According to DFT-PBEsol, delafossite copper aluminum oxide in #166 has a volume of the conventional unit cell (hexagonal axes, Z = 3) of 119.0 Å³.

According to DFT-r2SCAN, NbMnNi4 in C2/m has a conventional cell volume of 145.2 Å³ and a number of atoms in the cell of 12.

At the DFT-r2SCAN level, cubic Sc2MgO4 in #227 shows a unit cell volume of 668.6 Å³, a number of atoms in the cell of 56 and a volume per atom of 11.94 Å³.

At the DFT-PBEsol level, monoclinic ordered Sn0.4Si0.6 in #8 shows a unit cell volume (20 atoms) of 500.9 Å³.

At the DFT-HSE06 level, orthorhombic Zn2Fe in #63 shows a unit-cell volume of 166.3 Å³ and a number of atoms in the cell of 12.

According to DFT-r2SCAN, tetragonal La4Si2Sb in #122 has a conventional cell volume of 850.9 Å³, a number of formula units Z of 4 and a volume per atom of 30.39 Å³.

At the MACE-MPA-0+D3(BJ) (machine-learned potential) level, tetragonal Al4As3PO16 in #82 shows a unit-cell volume of 779.9 Å³ and a number of formula units Z of 2.

According to DFT-PBEsol, orthorhombic SnPd4 in #65 has a cell volume V (Z = 2) of 170.2 Å³.

According to MACE-MPA-0+D3(BJ) (machine-learned potential), orthorhombic AlScN2 in #33 has a volume of the unit cell of 191.7 Å³, a number of formula units Z of 4 and a volume per atom of 11.98 Å³.

According to MACE-MPA-0 (machine-learned potential), rhombohedral Mg2SiGeO6 in #146 has a unit cell volume (hexagonal axes) of 286.5 Å³, a number of formula units Z of 3 and a volume per atom of 9.551 Å³.

At the DFT-HSE06 level, trigonal KCsSbF6 in #156 shows a volume of the conventional unit cell of 168.7 Å³ and a number of formula units Z of 1.

According to DFT-PBEsol, trigonal IrCo6Ge4 in #156 has a unit cell volume (11 atoms) of 138.0 Å³.